Computed values

Task: estimate the HSE06 with spin–orbit coupling result for the In0.625Ga0.375As0.8125P0.1875/indium phosphide heterojunction, pseudomorphic on InP(001).
Answer: electron barrier from In0.625Ga0.375As0.8125P0.1875 into InP 0.288 eV, hole barrier from In0.625Ga0.375As0.8125P0.1875 into InP 0.370 eV, calculated energy gap of In0.625Ga0.375As0.8125P0.1875 0.725 eV and calculated energy gap of InP 1.384 eV